First-principles data

HSEsol run on K7Ba8Nb8(SH)S31 (space group P1, No. 1) finished: unit cell volume (56 atoms) = 1595 Å³
DFT (PBEsol) run on AuCu3In (space group Imma, No. 74) finished: volume of the conventional unit cell (20 atoms) = 287.9 Å³
r2SCAN meta-GGA run on Zr8Re (space group R-3, No. 148) finished: unit cell volume (hexagonal axes) = 599.7 Å³, number of formula units Z = 3
r²SCAN+rVV10 run on In4AsTe3 (space group I4/mmm, No. 139) finished: unit cell volume (Z = 2) = 444.5 Å³, volume per atom = 27.78 Å³